We ran DFT-PBEsol on Ta3W5 (space group Cmmm) and found that its unit cell volume (16 atoms) is 260.4 Å³ and its volume per atom is 16.28 Å³.
We ran r2SCAN+U on monoclinic Ni2TiSi2O8 (space group P21) and found that its unit cell volume is 278.5 Å³ and its number of atoms in the cell is 26.
When orthorhombic Fe2Co4NiPtB4 (space group Amm2) is calculated with DFT (r2SCAN), the unit cell volume is 223.9 Å³ and the number of formula units Z is 2.
When trigonal PbGe (space group P-3m1) is calculated with DFT-PBEsol, the unit cell volume is 252.1 Å³ and the number of formula units Z is 4.
When cubic Si7C (space group P-43m) is calculated with CHGNet 0.3.0 (machine-learned potential), the unit cell volume (8 atoms) is 137.9 Å³.
When 1T-rhodium ditelluride is calculated with revPBE, the unit cell volume (Z = 1) is 79.92 Å³ and the volume per atom is 26.64 Å³.
We ran DFT-PBE on orthorhombic ordered SnS0.8Se0.2 (space group Immm) and found that its unit cell volume is 511.1 Å³, its number of atoms in the cell is 20 and its volume per atom is 25.55 Å³.
When cubic NaLaO2 (sodium lanthanum oxide) (space group Fd-3m) is calculated with DFT (r2SCAN), the unit cell volume (64 atoms) is 1060 Å³ and the volume per atom is 16.57 Å³.
When InIrS3 (space group I41/amd) is calculated with DFT-PBEsol, the unit cell volume is 1654 Å³ and the number of formula units Z is 16.
When orthorhombic ordered Mg0.75Zn0.25Se (space group Cmmm) is calculated with DFT-PBEsol, the unit cell volume (16 atoms) is 316.4 Å³.
We ran hybrid DFT (HSE06) on Ir4NiSi2 (space group R-3m) and found that its unit cell volume (hexagonal axes, Z = 3) is 281.3 Å³.
When rhombohedral FeO(OH) (iron(III) oxyhydroxide) (space group R3m) is calculated with r2SCAN+rVV10, the unit cell volume (hexagonal axes) is 110.9 Å³, the number of formula units Z is 3 and the volume per atom is 9.240 Å³.
We ran DFT-PBE on orthorhombic MnFePt2Ni4 (space group Pmm2) and found that its unit cell volume (Z = 1) is 100.9 Å³.
When triclinic PtCu2P2 (space group P-1) is calculated with r2SCAN+rVV10, the unit cell volume (Z = 16) is 1123 Å³.
When Ba2GdInSe5 (space group Cmc21) is calculated with revPBE+D3, the unit cell volume is 1046 Å³, the number of formula units Z is 4 and the volume per atom is 29.05 Å³.
When trigonal InAl2N3 (space group P3m1) is calculated with LAK, the unit cell volume (Z = 1) is 73.78 Å³ and the volume per atom is 12.30 Å³.
When double perovskite LiLa2NbO6 is calculated with hybrid DFT (HSE06), the unit cell volume (Z = 2) is 257.6 Å³ and the volume per atom is 12.88 Å³.
When Ag2HgI4 (space group P-42m) is calculated with GFN1-xTB (tight binding), the unit cell volume is 269.0 Å³ and the number of formula units Z is 1.
When ErVB4 (space group Pbam) is calculated with DFT (r2SCAN), the unit cell volume is 235.2 Å³ and the number of atoms in the cell is 24.
We ran DFT-PBEsol on tetragonal CaSeO4 (calcium selenate) (space group I41/amd) and found that its unit cell volume is 328.7 Å³ and its number of atoms in the cell is 24.
When hexagonal ZrCo6Ge3Si3 (space group P-6m2) is calculated with DFT-PBEsol, the unit cell volume (Z = 1) is 159.4 Å³.
When cubic PtTi (space group P213) is calculated with PET-OMat-S (machine-learned potential), the unit cell volume (Z = 4) is 130.4 Å³.
When alpha-anhydrous cadmium sulfate is calculated with rev-vdW-DF2, the unit cell volume (12 atoms) is 148.2 Å³.
When tetragonal ZnAs2 (zinc diarsenide) (space group I4122) is calculated with r2SCAN+rVV10, the unit cell volume is 253.1 Å³, the number of atoms in the cell is 12 and the volume per atom is 21.09 Å³.
We ran PBE+D3(BJ) on w-aluminium nitride and found that its unit cell volume (4 atoms) is 41.89 Å³.
We ran DFT-PBEsol on TaP (space group I41md) and found that its unit cell volume (Z = 4) is 123.7 Å³.
When TiW2 (space group Fmmm) is calculated with DFT-PBE, the unit cell volume is 193.5 Å³ and the number of formula units Z is 4.
We ran DFT-PBEsol on MgLaAu2Zn2 (space group C2/m) (remark: doubtful: it relaxed to a cell whose proportions differ from the given one's by over 8%) and found that its unit cell volume is 239.0 Å³ and its number of atoms in the cell is 12.
When Zn2N (space group R-3m) is calculated with DFT (r2SCAN), the unit cell volume (hexagonal axes) is 241.9 Å³ and the number of atoms in the cell is 18.
When hexagonal RbY2TlS4 (space group P-6m2) is calculated with PBEsol+SOC, the unit cell volume is 205.2 Å³ and the number of atoms in the cell is 8.
We ran PET-OMat-S (machine-learned potential) on tetragonal PdAuIn2 (space group P4/mmm) and found that its unit cell volume is 77.95 Å³ and its number of atoms in the cell is 4.
We ran PET-OMat-S (machine-learned potential) on orthorhombic LaLuCo2Si2 (space group Imma) (remark: doubtful: it relaxed to a cell whose proportions differ from the given one's by over 8%) and found that its unit cell volume (24 atoms) is 436.1 Å³ and its volume per atom is 18.17 Å³.